Calculated properties

HfTa2CN2 (P3m1) by DFT-PBEsol => volume of the conventional unit cell (Z = 1) 65.82 Å³
Sc2AuAl (P4/mmm) by DFT-r2SCAN => volume of the unit cell 78.20 Å³, number of atoms in the cell 4, volume per atom 19.55 Å³
CoI2 (C2/m) by rVV10 (remark: doubtful: the cell's symmetry or starting geometry may have kept it from a lower structure) => unit cell volume 171.1 Å³, number of formula units Z 2, volume per atom 28.52 Å³
Ni2Sn3 (P6_3/mmc) by rMS-RPBEl => unit cell volume (10 atoms) 186.8 Å³, volume per atom 18.68 Å³
MnPoBr6 (R-3) by r²SCAN+U+rVV10 => unit cell volume (hexagonal axes, 24 atoms) 811.0 Å³
Mg2CdZnSe4 (I-42m) by PET-OMat-S (machine-learned potential) => unit cell volume 428.1 Å³, number of formula units Z 2
type-II clathrate Si by DFT-r2SCAN => volume of the conventional unit cell 3166 Å³, number of atoms in the cell 136
TlRbLi2Te2 (P4mm) by DFT (LDA) => unit-cell volume (6 atoms) 168.8 Å³
Ba2SiVS6 (P-3m1) by MACE-MPA-0 (machine-learned potential) => conventional cell volume 225.5 Å³, number of formula units Z 1
Y2ScInN4 (R3m) by MACE-MPA-0+D3(BJ) (machine-learned potential) => conventional cell volume (hexagonal axes) 316.8 Å³, number of formula units Z 3
Ga4AlAs5 (I-4) by MACE-MPA-0 (machine-learned potential) => unit-cell volume 471.6 Å³, number of formula units Z 2, volume per atom 23.58 Å³
Sc3IrIn3Ge2 (P-62m) by DFT-r2SCAN => cell volume V (9 atoms) 179.7 Å³, volume per atom 19.97 Å³
Zr8CoNiGa2 (P422) by DFT-HSE06 => cell volume V (Z = 1) 232.6 Å³
TlYbO2 (R-3m) by DFT-HSE06 => unit cell volume (hexagonal axes) 193.1 Å³, number of formula units Z 3
Be4CuCd (F-43m) by SevenNet-0 (machine-learned potential) => unit cell volume 251.4 Å³, number of atoms in the cell 24
GaAlPSb (P3m1) by DFT-PBE => volume of the conventional unit cell 100.3 Å³, number of formula units Z 1